Simulation summary

crystal  space group  case  theory  remark  result
orthorhombic AgB3O5  #33  holes  r2SCAN+SOC  The holes are so heavy that they may hop rather than move in bands, which the calculation assumes  thermopower at 600 K for a doping level of 1e+18 cm⁻³ 826 μV/K; thermopower at 600 K for a doping level of 1e+19 cm⁻³ 627 μV/K; thermopower at 600 K for a doping level of 1e+20 cm⁻³ 429 μV/K; thermopower at 600 K for a doping level of 1e+21 cm⁻³ 229 μV/K
orthorhombic AmCsI3  #63  -  r2SCAN+rVV10  -  saturation magnetization 0.36 T
orthorhombic Na2Se5Sn2  #61  -  r2SCAN  -  K_0 20 GPa
tetragonal B2CPt2Y  #139  -  r2SCAN  -  mean imaginary part of the interband dielectric function from 800 to 2500 nm 10
rhombohedral BaHgS2  #166  -  PBEsol  -  K_0 28 GPa
HfNi14Ga  P4/mmm  -  r2SCAN  -  Hf magnetic moment -0.09 Bohr magnetons
Mg3SeS2  Immm  (001) surface, ending in half a plane of MgSe over S, from the bulk band edges  r2SCAN  -  surface ionization energy 5.61 eV
tetragonal Cu2PdSe4Sn  #121  -  r2SCAN  -  orbital-resolved DOS at E_F for Cu 3d (eV⁻¹ per Cu atom) 0.41; orbital-resolved DOS at E_F for Pd 4d (eV⁻¹ per Pd atom) 1.48; orbital-resolved DOS at E_F for Sn 5s (eV⁻¹ per Sn atom) 0.046; orbital-resolved DOS at E_F for Sn 5p (eV⁻¹ per Sn atom) 0.14; orbital-resolved DOS at E_F for Se 4p (eV⁻¹ per Se atom) 0.68
monoclinic Ag3CrF7  #8  -  r2SCAN  -  total magnetic moment per atom 0.18 Bohr magnetons per atom
Ca2NiPtO6  C2/m  (001) surface, ending in half a plane of Ni over O, from the bulk band edges  r2SCAN  -  surface ionization energy 4.98 eV
orthorhombic InMgScSe3  #63  -  r2SCAN+rVV10  has imaginary modes; without LO-TO splitting  top zone-centre optical mode 368 cm-1
Ba2USbSe6  P21/c  -  r2SCAN+rVV10  -  Bader volume averaged over Ba sites 27.8 Å³; Bader volume averaged over U sites 19.7 Å³; Bader volume averaged over Sb sites 21.0 Å³; Bader volume averaged over Se sites 34.7 Å³